Calculated properties

According to r²SCAN, a neutral aluminum vacancy defect (Vac_{Al}) in Ni5Al3 (Cmmm, #65) (Wyck. 2b, frac. coords. 0.5 0 0, Al-rich environment) has a formation enthalpy of 2.54 eV.
At the rVV10 level, a neutral sulfur vacancy defect (Vac_{S}) (site 1 of 4) in W2Mo3S4Se6 (Cm, #8) (30-site supercell, all Δμ = 0 relative to the elemental phases) shows a formation enthalpy of 3.07 eV.